First-principles data

Q: What does r2SCAN+rVV10 give for C20H12FeN8Pd in No. 2?
A: The electron mass within layers is 25 m_e, the electron density of states mass is 16 m_e, the effective density of conduction states at 300 K is 1.6e+21 per cm³, the distance to the next conduction band is 0.31 eV, the hole mass is 4.0 m_e and the hole mass within layers is 2.7 m_e.

Task: estimate the r2SCAN+rVV10 result for C9H10EuN3O9 in P-1.
Answer: electron mass within layers 13 m_e, electron density of states mass 8.6 m_e, effective density of conduction states at 300 K 6.3e+20 per cm³, distance to the next conduction band of its spin 0.03 eV, distance to the conduction bottom of the other spin 3.17 eV and hole mass 9.7 m_e

Q: What does r2SCAN+rVV10 give for PbIn2NpCl8 in P2/m?
A: The electron mass within layers is 10 m_e, the electron density of states mass is 5.6 m_e, the effective density of conduction states at 300 K is 3.4e+20 per cm³, the distance to the next conduction band of its spin is 0.00 eV, the distance to the conduction bottom of the other spin is 0.64 eV and the hole mass is 2.3 m_e.

Q: What does r2SCAN+rVV10 give for Pb2Cu3O2(NO3)2(SeO3)2 in Cmc21?
A: The electron mass within layers is 1.6 m_e, the electron density of states mass is 2.5 m_e, the effective density of conduction states at 300 K is 9.7e+19 per cm³, the distance to the next conduction band of its spin is 0.00 eV, the distance to the conduction bottom of the other spin is 1.56 eV and the hole mass is 13 m_e.

Q: What does r2SCAN+rVV10 give for C12H10Cl2Cu2N2 in No. 14?
A: The electron mass within layers is 7.8 m_e, the electron density of states mass is 11 m_e, the effective density of conduction states at 300 K is 9.5e+20 per cm³, the distance to the next conduction band is 0.00 eV, the hole mass is 8.7 m_e and the hole mass within layers is 5.9 m_e.

Task: estimate the r2SCAN+U+rVV10 result for CaMnI4 in C2/m.
Answer: electron mass within layers 0.91 m_e, electron density of states mass 3.8 m_e, effective density of conduction states at 300 K 1.8e+20 per cm³, distance to the next conduction band of its spin 0.20 eV, hole mass 1.0 m_e and hole mass within layers 0.78 m_e

Task: estimate the r2SCAN+rVV10 result for CuClF4 in No. 13.
Answer: electron mass within layers 32 m_e, electron density of states mass 19 m_e, effective density of conduction states at 300 K 2.1e+21 per cm³, distance to the next conduction band of its spin 0.00 eV, hole mass 20 m_e and hole mass within layers 15 m_e

Task: estimate the r2SCAN+U+rVV10 result for titanium(III) oxychloride in No. 59.
Answer: electron mass within layers 1.6 m_e, electron density of states mass 7.1 m_e, effective density of conduction states at 300 K 4.7e+20 per cm³, distance to the next conduction band of its spin 0.29 eV, hole mass 4.4 m_e and hole mass within layers 3.1 m_e

Q: What does r2SCAN+rVV10 give for Sb2O2(CO3) in No. 8?
A: The electron mass within layers is 0.66 m_e, the electron density of states mass is 0.64 m_e, the effective density of conduction states at 300 K is 1.3e+19 per cm³, the distance to the next conduction band is 1.91 eV, the hole mass is 1.7 m_e and the hole mass within layers is 1.5 m_e.

Task: estimate the r2SCAN+rVV10 result for Sr(OH)2·H2O in Pmc21.
Answer: electron mass within layers 0.50 m_e, electron density of states mass 0.50 m_e, effective density of conduction states at 300 K 8.9e+18 per cm³, distance to the next conduction band 1.81 eV, hole mass 3.9 m_e and hole mass within layers 2.7 m_e

Task: estimate the r2SCAN+rVV10 result for SbNS in No. 14.
Answer: electron mass within layers 0.47 m_e, electron density of states mass 1.6 m_e, effective density of conduction states at 300 K 5e+19 per cm³, distance to the next conduction band 0.41 eV, hole mass 0.74 m_e and hole mass within layers 0.50 m_e

Q: What does r2SCAN+rVV10 give for Ga2(SO4)(TeO3)(OH)2 in P21/m?
A: The electron mass within layers is 2.4 m_e, the electron density of states mass is 6.8 m_e, the effective density of conduction states at 300 K is 4.4e+20 per cm³, the distance to the next conduction band is 0.00 eV, the hole mass is 9.1 m_e and the hole mass within layers is 8.9 m_e.

Task: estimate the r2SCAN+rVV10 result for the lead rhenium fluoride Pb2ReF8 in No. 2.
Answer: electron mass within layers 17 m_e, electron density of states mass 13 m_e, effective density of conduction states at 300 K 1.2e+21 per cm³, distance to the next conduction band of its spin 0.00 eV, hole mass 15 m_e and hole mass within layers 14 m_e